Simulation summary

At the HSE06 level, the (100) surface of ScAsS [P4/nmm] (10.9 Å film) shows a calculated energy band gap of 0.93 eV.